First-principles data

r²SCAN run on Mo2GaKO8 [C2/c, no. 15] finished: cell volume = 782.4 Å³, number of atoms in the cell = 48, volume per atom = 16.30 Å³
PET-MAD-S 1.6 (machine-learned potential) run on Ga3AsSb2 [P3m1, no. 156] finished: unit cell volume = 161.2 Å³, number of formula units Z = 1, volume per atom = 26.86 Å³